{"compound": "Ca7Bi2S10", "space_group": "P1", "method": "r2SCAN", "cell volume V [Å³]": 468.3, "number of formula units Z": 1}
{"compound": "orthorhombic B4 Mn4 Si1", "space_group": "Immm", "method": "r2SCAN", "volume of the unit cell (36 atoms) [Å³]": 328.0}